Simulation summary

CsYBe₂Br₈ (R-3) / r2SCAN+rVV10 / electron mass (in the ab plane): 2.2 m_e / electron mass (along c): 21 m_e
Cs2ZnSiSe4 (Fddd) / r2SCAN+rVV10 / electron mass (along b): 0.83 m_e / electron mass (along c): 0.83 m_e / electron mass (along a): 0.90 m_e
Ca₂BiVO₆ (Cmc2₁) / r²SCAN / electron mass (along a): 7.2 m_e / electron mass (along c): 17 m_e / electron mass (along b): 44 m_e
Gd₂Zr₂O₅Se₂ (I4/mmm) / r²SCAN / electron mass (in the ab plane): 0.67 m_e
low-temperature libethenite (Cu₂(PO₄)(OH)) / r²SCAN / electron mass (at 3° from c): 5.7 m_e / electron mass (along b): 16 m_e / electron mass (at 3° from the normal to the bc plane): 25 m_e
Ba3Sc2(PO4)4 (P21/c) / r²SCAN / electron mass (at 4° from [101]): 12 m_e / electron mass (along b): 15 m_e / electron mass (at 6° from [10−1]): 36 m_e
Cr₂TcAsO₆ (P1) / r2SCAN+U / electron mass (at 11° from [1−1−1]): 1.2 m_e / electron mass (at 19° from [11−1]): 1.7 m_e / electron mass (at 18° from [1−11]): 11 m_e
C12H16O3 (P-1) / r2SCAN+rVV10 / electron mass (at 18° from the normal to the bc plane): 8.6 m_e / electron mass (at 15° from the normal to the ac plane): 13 m_e / electron mass (at 11° from c): 25 m_e
PbCuVO4(OH) (Pnma) / r²SCAN / electron mass (along b): 5.3 m_e / electron mass (along c): 16 m_e / electron mass (along a): 46 m_e
ordered WTe₀.₅Se₁.₅ (P-6m2) / r2SCAN+rVV10 / electron mass (in the ab plane): 0.35 m_e / electron mass (along c): 4.0 m_e
SrYb(CN₂)Cl₂ (Cm) / r²SCAN / electron mass (along b): 0.42 m_e / electron mass (at 8° from [101]): 0.48 m_e / electron mass (at 23° from c): 0.71 m_e
C₁₆H₁₇ClO₄ (P-1) / r2SCAN+rVV10 / electron mass (at 5° from c): 3.3 m_e / electron mass (at 11° from [1−10]): 6.2 m_e / electron mass (at 15° from [11−1]): 17 m_e
RbLiBi2Mo4O16 (C2/c) / r²SCAN / electron mass (along a): 0.96 m_e / electron mass (along b): 7.7 m_e
Ta₂O₅ (Cm) / r²SCAN / electron mass (along b): 2.5 m_e / electron mass (at 13° from c): 3.3 m_e / electron mass (at 13° from the normal to the bc plane): 5.8 m_e
Mg₂FeSbO₆ (R3) / r2SCAN+U / electron mass (in the ab plane): 6.1 m_e / electron mass (along c): 7.2 m_e
Ag₃Zr₂F₁₄ (P-1) / r²SCAN / electron mass (along [1−10]): 1.9 m_e / electron mass (along [110]): 18 m_e